Calculations on otavite (CdCO$_3$) with LAK yield a c$_{33}$ of 115 GPa, a c$_{44}$ of 36.8 GPa and a c$_{66}$ of 45.9 GPa. With BEEF-vdW, we obtain for CaIrO$_3$ (Cmcm, #63) a c$_{33}$ of 311 GPa, a c$_{44}$ of 55.4 GPa and a c$_{66}$ of 64.6 GPa. Calculations on Ti2Se (P63/mmc) with PBEsol yield a c$_{33}$ of 265.2 GPa, a c$_{44}$ of 93.69 GPa, a VRH Poisson's ratio of 0.255, a longitudinal wave velocity of the polycrystalline aggregate of 6.184 km/s, a transverse wave speed c$_T$ in a polycrystalline solid of 3.549 km/s and a Debye temperature Θ$_D$ from the average sound velocity of 456.9 K. With PBEsol, we obtain for Ni$_2$Si (Pnma, #62) a c$_{33}$ of 359 GPa, a c$_{44}$ of 61.2 GPa and a c$_{66}$ of 72.1 GPa. Calculations on Nb$_2$P$_3$ (P$\bar{6}$m2, #187) with PBEsol yield a c$_{33}$ of 432.0 GPa, a c$_{44}$ of 102.3 GPa, a free-carrier plasma energy averaged over all directions of 3.064 eV, an in-plane Drude plasma frequency of 3.015 eV, an unscreened plasma frequency along c of 3.160 eV and a mean ρ$_0$ × λ over crystal directions of 22.23 10⁻¹⁶ Ω m². Calculations on LaB$_6$ (Pm$\bar{3}$m, #221) with revTPSS yield a c$_{33}$ of 489 GPa, a c$_{44}$ of 93.9 GPa and a c$_{66}$ of 93.9 GPa. When it is measured, the C44 is 90.1 GPa (single crystal, 300 K, sound velocity). Calculations on SnGe2SiS8 (P-4) with PBEsol yield a c$_{33}$ of 39.87 GPa, a c$_{44}$ of 22.53 GPa, a VRH Poisson's ratio of 0.232, a longitudinal wave velocity of the polycrystalline aggregate of 3.464 km/s, a transverse wave speed c$_T$ in a polycrystalline solid of 2.047 km/s and a Debye temperature Θ$_D$ from the average sound velocity of 233.9 K. With PBEsol, we obtain for BaMgPt2In (I-4m2) a c$_{33}$ of 133.7 GPa, a c$_{44}$ of 25.77 GPa and a VRH Poisson's ratio of 0.364.